Simulation summary

With DFT-r2SCAN, we obtain for tetragonal Cu<sub>3</sub>Pd<sub>12</sub>Rh (space group P4/mmm, #123) a PDOS(E<sub>F</sub>) of rhodium 4d orbitals per eV per atom of Rh of 1.63, a PDOS(E<sub>F</sub>) of palladium 4d orbitals per eV per atom of Pd of 1.09 and a PDOS(E<sub>F</sub>) of copper 3d orbitals per eV per atom of Cu of 0.18.
With DFT-r2SCAN, we obtain for monoclinic potassium phosphinate (space group C2/c, #15) a root-mean-square displacement of K along one axis at 0 K of 0.065 Å, a root-mean-square displacement of H along one axis at 0 K of 0.161 Å, a root-mean-square displacement of P along one axis at 0 K of 0.064 Å and a root-mean-square displacement of O along one axis at 0 K of 0.080 Å.